Formula	Space group	Case	Theory	Remark	Result
AlW3	P4/mmm, #123	-	DFT (LDA)	-	cell volume per atom 15.0 Å³/atom
RbLaPd2H6	C2/c, #15	-	DFT (r2SCAN)	-	hole effective mass along a* 0.96 m_e; hole mass parallel to the c-axis 3.3 m_e; b-axis hole mass mh,b 4.3 m_e
NaNpF6	Fm-3m, #225	-	r²SCAN+U	-	magnetization 0.14 T
ordered Rb0.5Na0.5ZnP	P-3m1, #164	vacancy on the Na sublattice (V_{Na})	hybrid DFT (HSE06)	-	(-/0) defect level above the top of the valence band 0.04 eV; (-/0) defect level below the bottom of the conduction band 1.57 eV
Ti3Mn	Immm, #71	at 6 GPa	hybrid DFT (HSE06)	-	min. optical phonon freq. at Γ (imag. as negative) 95.09 1/cm
Ba6BiP3	P2_1/m, #11	(10-2) surface	DFT (r2SCAN)	perhaps lowered by a distortion	E_surf 0.54 J/m²
SrZnSn	P63/mmc	-	DFT (r2SCAN)	-	N(EF) including spin-orbit coupling 0.14 per eV per atom
IrSnSe4	P2/m, #10	-	r²SCAN+D3(BJ)	-	cell volume per atom 22.2 Å³/atom
Rb4Bi3SbSe8	R-3m, #166	Mössbauer signal from 121Sb nuclei	r²SCAN+rVV10	-	isomeric shift of Sb referred to InSb -8.47 mm/s; Sb quadrupole coupling constant -0.24 mm/s; EFG tensor eigenvalue Vzz for Sb 0.54 ×10²¹ V/m²; asymmetry parameter of the electric field gradient at Sb 0.00
CaAlCmO4	I4mm	-	DFT (r2SCAN)	-	splitting between the top valence band and the next same-spin band 0.04 eV
La4AgIn3	P4/mmm, #123	-	DFT (r2SCAN)	-	elastic constant C11 64.1 GPa; elastic constant C12 35.8 GPa; elastic constant C13 46.9 GPa; elastic constant C33 73.4 GPa; elastic constant C44 32.7 GPa; elastic constant C66 35.0 GPa
Ba4Nb2TeO12	R3m, #160	F at the O position (F_{O}), site 9b at 0.17 0.83 0.5, in the growth that favours it most	r²SCAN with HSE06 band edges	further charges may be stable	formation energy (EF = Eg/2) 0.47 eV
ordered Ba0.5Sr0.5CeO3	P2_1/m, #11	-	hybrid DFT (HSE06)	-	computed smallest direct band-gap energy Eg,dir 4.17 eV; computed energy gap including spin-orbit interaction 3.90 eV; computed spin-orbit-corrected direct band-gap energy 3.90 eV
CsFePaN3	P21/m	-	DFT (r2SCAN)	-	E_above_hull 36 meV per atom; cohesion energy 5.26 eV per atom; theoretical density 6.23 g/cm^3; ΔEf with SOC -0.924 eV per atom
NbRhPdPt	I-4m2, #119	-	DFT (r2SCAN)	-	incompressibility 252 GPa
B-Ta2O5	C2/c	-	DFT (r2SCAN)	-	elastic constant C46 -22.2 GPa
Ba2VS3F2	Pnma, #62	at 600 K	DFT (r2SCAN)	-	intragrain lattice thermal conductivity along a for a grain size of 100 nm 1.2 W/m-K; b-axis lattice thermal conductivity of a single 100 nm grain 0.90 W/m-K; intragrain lattice thermal conductivity along c for a grain size of 100 nm 0.84 W/m-K
PtSe2 (0001) (P-3m1) grown on V2AlC (0001) (P6_3/mmc)	-	-	r²SCAN+rVV10	-	work of separation per unit area 2.60 J/m²; minimum distance across the interface d_min 2.37 angstrom; contact potential 0.09 eV
InGaSb2 (112) (P-4m2) [zincblende (110)] grown on AlSb (110) (F-43m)	-	-	r²SCAN+rVV10	-	work of separation per unit interface area 1.36 J/m²; closest atomic contact across the interface 2.65 angstrom; potential step due to the interface dipole -0.04 eV
Ba2MgPd3Sn4	P-4m2	-	DFT (r2SCAN)	-	E_f -0.68 eV per atom
MoPt4	I4/m, #87	-1% biaxial strain in the (001) plane	DFT-PBEsol	-	electronic density of states near the Fermi level (within about 0.2 eV) 0.899 states/eV per atom; strain energy 3.908 meV per atom; ⟨σ∥⟩ (tension positive) -4.263 GPa
amorphous Si47N25H19C9 at 2.020 g/cm³	-	-	r²SCAN+rVV10	a learned potential made the glass	cell pressure -2.8 GPa
Y4SiPTeSe	Imma, #74	C2/m order with 100% unlike pairs	r²SCAN+SOC	-	electronic density of states near the Fermi level (within about 0.4 eV) 0.242 states/eV per atom
Pd6PtAu3	Pbam, #55	-	DFT (r2SCAN)	-	electronic density of states at the Fermi level N(EF) 1.00 per eV per atom